Ca2LaMoO6 (space group P-1); HSE06; sizes of the largest moments within atomic spheres (Mo): 0.52 μB
cubic Cu₃B₇O₁₃Cl boracite; HSE06; sizes of the largest moments within atomic spheres (Cu): 0.80 μB
SnWF₆ (space group No. 15); HSE06; sizes of the largest moments within atomic spheres (W): 0.91 μB
LiBaF₄ (space group No. 2); HSE06; sizes of the largest moments within atomic spheres (F): 0.47 μB
Ba(VO)2(AsO4)2 (space group Cc); HSE06; sizes of the largest moments within atomic spheres (V): 0.72 μB; sizes of the largest moments within atomic spheres (O): 0.12 μB
V3O(PO4)3 (space group P21/m); HSE06; sizes of the largest moments within atomic spheres (V): 1.54 μB
Na₂CaUCl₈ (space group No. 10); HSE06; sizes of the largest moments within atomic spheres (U): 1.87 μB
Sr₂CuO₂ICl (space group No. 107); HSE06; sizes of the largest moments within atomic spheres (Cu): 0.67 μB
CaZr₂F₁₁ (space group No. 72); HSE06; sizes of the largest moments within atomic spheres (F): 0.13 μB
Ti4BCl6 (space group P-421m); HSE06; sizes of the largest moments within atomic spheres (Ti): 0.97 μB
AlVSbO₆ (space group No. 102); HSE06; sizes of the largest moments within atomic spheres (V): 0.82 μB
NiTaO4 (space group I41md); HSE06; sizes of the largest moments within atomic spheres (Ni): 1.08 μB
C10H12Br4CuN2 (space group C2/c); HSE06; sizes of the largest moments within atomic spheres (Cu): 0.59 μB
CuSn(PO4)2 (space group P21/m); HSE06; sizes of the largest moments within atomic spheres (Cu): 0.78 μB